- BaMgTe2 (space group R-3m): r2SCAN cell volume (hexagonal axes) 412.7 Å³, number of atoms in the cell 12, volume per atom 34.39 Å³
- TlHgVCl$_4$ (space group P2$_1$/m, monoclinic): r2SCAN+U+rVV10 cell volume (Z = 2) 418.7 Å³
- Cu2ZnTiS4 (space group Pmn2_1): HSE06 cell volume 307.5 Å³, number of atoms in the cell 16, volume per atom 19.22 Å³
- TaMoN (space group P4/nmm, tetragonal): PBE cell volume (Z = 2) 74.30 Å³
- TiTaNbMo$_3$ (space group Cmm2, orthorhombic): HSE06 cell volume (Z = 2) 194.8 Å³
- ZrTi$_5$Co$_4$Si$_6$ (space group Amm2, orthorhombic): MACE-MPA-0 (machine-learned potential) cell volume 445.8 Å³, number of formula units Z 2
- RuRh$_2$ (space group Immm, orthorhombic): SCAN+rVV10 cell volume 80.43 Å³, number of atoms in the cell 6
- CuSn$_4$ (space group Ccce, orthorhombic): r2SCAN cell volume 479.4 Å³, number of atoms in the cell 20, volume per atom 23.97 Å³
- Cs$_2$MnCl$_2$F$_2$ (space group I4/mmm, tetragonal): r2SCAN+U+rVV10 cell volume 345.2 Å³, number of formula units Z 2
- NbVS3 (space group P-3): r2SCAN+rVV10 cell volume 524.7 Å³, number of atoms in the cell 30, volume per atom 17.49 Å³
- Au$_3$Ni (space group P6$_3$/mmc, hexagonal): MACE-MPA-0 (machine-learned potential) cell volume 130.8 Å³, number of formula units Z 2
- FrNdCdPo$_2$Te (space group Cmcm, orthorhombic): r2SCAN+rVV10 cell volume 961.9 Å³, number of formula units Z 4, volume per atom 40.08 Å³
- AuO (space group P4$_2$/mmc, tetragonal): PBEsol cell volume (4 atoms) 59.64 Å³, volume per atom 14.91 Å³
- Zr$_2$Ga$_2$SiTe (space group Cmcm, orthorhombic): r2SCAN+rVV10 cell volume 470.4 Å³, number of formula units Z 4
- HfZr2Ir6Pt3 (space group C2/m): SevenNet-0 (machine-learned potential) cell volume 384.0 Å³, number of formula units Z 2, volume per atom 16.00 Å³
- YAuIn$_5$ (space group P4/mmm, tetragonal): PBEsol cell volume 166.3 Å³, number of atoms in the cell 7, volume per atom 23.76 Å³